First-principles data

## Al4LaRh2Sr [Amm2, no. 38]
r²SCAN results
E above hull: 40 meV per atom
E_coh per atom: 4.62 eV atom⁻¹
N(E_F): 0.46 per eV per atom
bare Sommerfeld coefficient: 8.64 mJ/(mol K²)
density ρ: 5.30 g/cm^3

## NiPt2Zn3 [P4/mmm, no. 123]
r²SCAN results
E above hull: 22 meV per atom
E_coh per atom: 3.90 eV atom⁻¹
N(E_F): 0.24 per eV per atom
bare Sommerfeld coefficient: 3.36 mJ/(mol K²)
density ρ: 13.42 g/cm^3
formation enthalpy with spin-orbit coupling: -0.470 eV atom⁻¹